Simulation summary

Sc4P3S (Cmmm)
functional: DFT (r2SCAN)
B_0: 104 GPa

NbZnAl2 (P4/mmm)
functional: DFT (r2SCAN)
nearest-neighbour Nb–Al distance: 2.77 Å
nearest-neighbour Zn–Al distance: 2.77 Å

Y15Si9C (P6_3mc)
functional: DFT (r2SCAN)
average partial charge on yttrium by Bader partitioning: 1.53 e
average partial charge on silicon by Bader partitioning: -2.23 e
average partial charge on carbon by Bader partitioning: -2.43 e

monoclinic ZrO2 (P21/c), C on O's site next to Si on Zr's site
functional: PBE0
binding energy (positive if bound) for C(O) (q = +3) + Si(Zr) (q = 0) → (C(O)–Si(Zr)) (q = +3): 2.80 eV
binding energy (positive if bound) for C(O) (q = +2) + Si(Zr) (q = 0) → (C(O)–Si(Zr)) (q = +2): 3.05 eV
binding energy (positive if bound) for C(O) (q = -2) + Si(Zr) (q = 0) → (C(O)–Si(Zr)) (q = -2): 0.98 eV

Co5Ni3Ag2 (P3m1)
functional: PET-OMat-S (machine-learned potential)
B_0: 162 GPa

PdAg2Au2 (P-1)
functional: hybrid DFT (HSE06)
computed E_g: 0.00 eV

Ni2TaGa (Fm-3m)
functional: DFT (r2SCAN)
remark: metallic, and in good metals electrons carry most of the heat
bulk-to-shear modulus ratio: 4.19
longitudinal sound velocity v_L: 4.90 km s⁻¹
shear wave velocity: 2.09 km s⁻¹
Debye sound velocity v_D: 2.36 km s⁻¹
Debye temperature: 299 K
glass limit of κ_lat: 0.91 W/m·K

Sc2Pt4Zn3 (C2/m)
functional: PET-OMat-S (machine-learned potential)
B_0: 142 GPa

C12H32Se2Si4 (P-1)
functional: r2SCAN+rVV10
energy above hull (E_hull): 115 meV per atom
cohesive energy E_c: 4.00 eV/atom
crystal density: 1.48 g/cm³

Cu6BC5N2 (P3m1)
functional: r2SCAN+rVV10
E_exf: 44.8 meV/Å^2
exfoliation energy without dispersion correction: 14.3 meV/Å^2

HfRhGe (Pnma)
functional: HISS
D(E) averaged from about 0.4 eV below to about 0.4 eV above E_F: 0.473 states/eV per atom

double perovskite Ca2InNbO6
functional: DFT (r2SCAN)
elastic tensor component C11: 256 GPa
elastic tensor component C12: 120 GPa
elastic tensor component C13: 99.0 GPa
elastic tensor component C22: 293 GPa
elastic tensor component C23: 103 GPa
elastic tensor component C33: 270 GPa